SnCoCu2Se4 in C2 / LDA / total spin moment 0.00 μB per formula unit